Calculated properties

BaZn intermetallic (space group P4/mmm), fixed BaMg cell; DFT-PBEsol; ρλ perpendicular to the c-axis: 16.31 10⁻¹⁶ Ω m²; ρ<sub>0λ</sub> along c: 16.54 10⁻¹⁶ Ω m²
ZnYSn<sub>2</sub> intermetallic (space group P4/mmm); DFT (r2SCAN); ρλ perpendicular to the c-axis: 9.687 10⁻¹⁶ Ω m²; ρ<sub>0λ</sub> along c: 11.72 10⁻¹⁶ Ω m²
Mo<sub>2</sub>N (dimolybdenum nitride) (space group R-3m); DFT (r2SCAN); ρλ perpendicular to the c-axis: 9.572 10⁻¹⁶ Ω m²; ρ<sub>0λ</sub> along c: 13.48 10⁻¹⁶ Ω m²